Computed values

the Fe-Co-Rh compound Fe4Co3Rh (space group P4/mmm, tetragonal) was studied in r²SCAN, where its formation energy relative to the convex hull equals 20 meV per atom, its crystal binding energy relative to isolated atoms equals 4.99 eV/atom, its D(EF) equals 0.47 per eV per atom, its band value of the electronic specific heat coefficient equals 8.80 mJ/(mol K²) and its D_calc equals 8.72 g/cm3.
Within PBEsol+DMFT, the Mo-Ru-Ni compound MoRu2Ni (space group P4/mmm, tetragonal) is found to have a γel of 7.656 mJ/(mol K²).
lithium yttrium molybdenum oxide (LiYMo3O8) (space group P3m1, trigonal) was studied in r2SCAN+U, where its vibrational entropy at 50 K equals 16 J/(mol K), its vibrational entropy at 100 K equals 56 J/(mol K), its vibrational entropy at 200 K equals 150 J/(mol K), its vibrational entropy at 298 K equals 235 J/(mol K), its vibrational entropy at 600 K equals 429 J/(mol K) and its vibrational entropy at 1000 K equals 586 J/(mol K).
the La-Zr-Ni compound La2ZrNi9 (space group R-3m, rhombohedral) was studied in r²SCAN, where its formation energy relative to the convex hull equals 73 meV per atom, its crystal binding energy relative to isolated atoms equals 4.87 eV/atom, its D(EF) equals 0.75 per eV per atom, its band value of the electronic specific heat coefficient equals 21.1 mJ/(mol K²) and its D_calc equals 8.67 g/cm3.
Within r²SCAN, AgZnPdF6 (space group C2/c) is found to have an isochoric heat capacity CV at T = 50 K of 53.1 J/(mol K), an isochoric heat capacity CV at T = 100 K of 110.7 J/(mol K), an isochoric heat capacity CV at T = 200 K of 172.8 J/(mol K), an isochoric heat capacity CV at T = 298 K of 197.1 J/(mol K), an isochoric heat capacity CV at T = 600 K of 216.9 J/(mol K) and an isochoric heat capacity CV at T = 1000 K of 221.4 J/(mol K).
barium gold vanadium selenide (BaAu2VSe4) (space group I222, orthorhombic) was studied in r2SCAN+rVV10, where its formation energy relative to the convex hull equals 84 meV per atom, its crystal binding energy relative to isolated atoms equals 4.07 eV/atom, its D(EF) equals 0.09 per eV per atom, its band value of the electronic specific heat coefficient equals 1.76 mJ/(mol K²), its D_calc equals 6.93 g/cm3 and its spin-orbit-corrected formation energy per atom equals -0.857 eV/atom.
Within r²SCAN, Hf4FeZn3 (space group P4/mmm) is found to have a formation energy relative to the convex hull of 17 meV per atom, a crystal binding energy relative to isolated atoms of 4.54 eV/atom, a D(EF) of 0.45 per eV per atom, a band value of the electronic specific heat coefficient of 8.40 mJ/(mol K²), a D_calc of 11.63 g/cm3 and a spin-orbit-corrected formation energy per atom of -0.226 eV/atom.
Within r²SCAN, PtSiSb (space group Pbca, orthorhombic) is found to have a vibrational entropy at 50 K of 8.1 J/(mol K), a vibrational entropy at 100 K of 29.4 J/(mol K), a vibrational entropy at 200 K of 66.0 J/(mol K), a vibrational entropy at 298 K of 92.1 J/(mol K), a vibrational entropy at 600 K of 141.6 J/(mol K) and a vibrational entropy at 1000 K of 179.4 J/(mol K).